Computed values

tetragonal AgMg2GaSe4 (I-42m)
functional: r2SCAN
conduction-band effective mass: 0.17 m₀

tetragonal K2Sc2As2O (I4/mmm)
functional: r2SCAN
conduction-band effective mass: 0.31 m₀

rhombohedral CdAl4Sb4Se (R3m), -1.2% uniaxial strain parallel to [11-20]
functional: TASK
conduction-band effective mass: 0.21 m₀

C15H17AgN2O2S (P-1)
functional: r2SCAN+rVV10
conduction-band effective mass: 9.70 m₀

La2BiAs3 (Imm2)
functional: r2SCAN+rVV10
conduction-band effective mass: 0.24 m₀

monoclinic C7H2F4N2O (P21/c)
functional: r2SCAN+rVV10
conduction-band effective mass: 0.73 m₀

orthorhombic InGa2Al3P6 (Pmm2)
functional: r2SCAN
conduction-band effective mass: 0.35 m₀

orthorhombic FrHgPuSe3 (Cmcm)
functional: r2SCAN+rVV10
conduction-band effective mass: 4.90 m₀